Ni3Ca2O8 (C2/m); r2SCAN+U+rVV10; unit cell volume: 284.4 Å³; number of formula units Z: 2
GaPt2Zr2As (I-42d); r2SCAN+rVV10; unit cell volume: 468.5 Å³; number of formula units Z: 4
AlInZnTe4 (I-4); DFT (r2SCAN); unit cell volume: 460.9 Å³; number of formula units Z: 2; volume per atom: 32.92 Å³
Fe4TbSi2 (Pnnm); DFT (r2SCAN); unit cell volume: 199.6 Å³; number of atoms in the cell: 14
lead(IV) oxide (P-3m1); r2SCAN+rVV10; unit cell volume (3 atoms): 42.93 Å³
manganese monoxide (R3m); DFT-PBEsol; unit cell volume (hexagonal axes, 6 atoms): 72.75 Å³; volume per atom: 12.12 Å³
CdTlFCl2 (P2_1/m); DFT (LDA); unit cell volume: 229.6 Å³; number of formula units Z: 2; volume per atom: 22.96 Å³
Ag2Cu2Al (Imm2); DFT (r2SCAN); unit cell volume (10 atoms): 144.0 Å³
C12H10Cl2CdN2O4 (P-1); r2SCAN+D3(BJ); unit cell volume: 337.0 Å³; number of formula units Z: 1
InPtF6 (C2/m); r2SCAN+rVV10; unit cell volume (16 atoms): 221.0 Å³
AgCaO2 (Cmme); SevenNet-0 (machine-learned potential); unit cell volume (16 atoms): 220.0 Å³
Al4Ni2PtIr (R-3m); AM05; unit cell volume (hexagonal axes): 309.8 Å³; number of atoms in the cell: 24; volume per atom: 12.91 Å³
tetragonal strontium dicarbide (I4/mmm); PET-OMAD-S (machine-learned potential); unit cell volume (6 atoms): 110.6 Å³
Ru3CaBa2O9 (R-3m); DFT (r2SCAN); unit cell volume (hexagonal axes): 595.9 Å³; number of atoms in the cell: 45
BiAlMg2O6 (R3); DFT-PBEsol; unit cell volume (hexagonal axes): 323.0 Å³; number of formula units Z: 3
Ho5Tl2Ga (I4/mcm); DFT (r2SCAN); unit cell volume (Z = 4): 852.8 Å³
PaHg2F7 (Cc); r2SCAN+rVV10; unit cell volume (Z = 4): 620.4 Å³
L21 SnFe2Ti; DFT (r2SCAN); unit cell volume (Z = 4): 214.9 Å³
Al3CuPt2 (P-3m1); DFT (r2SCAN); unit cell volume: 83.64 Å³; number of atoms in the cell: 6; volume per atom: 13.94 Å³
GaIn3 (Cmmm); optB86b-vdW; unit cell volume: 196.8 Å³; number of formula units Z: 2; volume per atom: 24.60 Å³
Ag5KCl6 (C2/m); DFT (r2SCAN); unit cell volume (24 atoms): 543.1 Å³
carbon diselenide (Cmce); r2SCAN+D3(BJ); unit cell volume (12 atoms): 346.1 Å³
BiMnRbCl6 (P312); DFT (r2SCAN); unit cell volume (Z = 1): 292.7 Å³
ZrHfN2 (P4/mmm); DFT (r2SCAN); unit cell volume: 47.10 Å³; number of formula units Z: 1; volume per atom: 11.78 Å³
SrCo2Ga5 (Immm); DFT (r2SCAN); unit cell volume (Z = 2): 277.6 Å³
Li2NiCl5 (Cmcm); r2SCAN+U+rVV10; unit cell volume (Z = 4): 654.1 Å³
Pd3V2 (Cmcm); SevenNet-l3i5 (machine-learned potential); unit cell volume (Z = 4): 291.8 Å³
CdCu2GeSTe3 (Cm); DFT (r2SCAN); unit cell volume (16 atoms): 419.6 Å³
SrCuO6I (P-31c); PET-OMat-S (machine-learned potential); unit cell volume: 254.9 Å³; number of atoms in the cell: 18
GaInMg4Sb2N8 (Pm); SevenNet-0 (machine-learned potential); unit cell volume: 222.2 Å³; number of atoms in the cell: 16
GaZn2MgSr (Imm2); DFT (r2SCAN); unit cell volume: 218.9 Å³; number of formula units Z: 2; volume per atom: 21.89 Å³
Y2Cr2C3 (C2/m); DFT-PBEsol; unit cell volume (Z = 2): 183.0 Å³; volume per atom: 13.07 Å³